Calculated properties

When hole transport in GaMg2BiO6 (R3) is calculated with HSE06 + spin-orbit coupling, the Seebeck coefficient S at T = 300 K and doping concentration 1e+18 cm⁻³ is 742 uV/K, the Seebeck coefficient S at T = 300 K and doping concentration 1e+19 cm⁻³ is 544 uV/K, the Seebeck coefficient S at T = 300 K and doping concentration 1e+20 cm⁻³ is 348 uV/K and the Seebeck coefficient S at T = 300 K and doping concentration 1e+21 cm⁻³ is 168 uV/K. We ran HSE06 + spin-orbit coupling on electrons in the conduction band of In3ScY2Te6 (C2/m) and found that its Seebeck coefficient S at T = 300 K and doping concentration 1e+18 cm⁻³ is -11 uV/K, its Seebeck coefficient S at T = 300 K and doping concentration 1e+19 cm⁻³ is -97 uV/K, its Seebeck coefficient S at T = 300 K and doping concentration 1e+20 cm⁻³ is -186 uV/K and its Seebeck coefficient S at T = 300 K and doping concentration 1e+21 cm⁻³ is -51 uV/K. When ZnCaSrSbAs (Cmc21) is calculated with r2SCAN+rVV10 and r2SCAN, the mean energy of the longitudinal polar phonons is 23 meV. We ran r2SCAN meta-GGA on Ga3AuY2 (Cm) and found that its B_0 is 89 GPa.